Computed values

| Compound | Symmetry | Theory | Remark | Excess enthalpy over a mechanical mixture of P3m1 BaBePH and P3m1 BaBeAsH [meV/atom] |
|---|---|---|---|---|
| Ba3Be3AsP2H3 | R3 | HISS+SOC | doubtful: it includes the strain energy of another functional's geometry | 0.034 |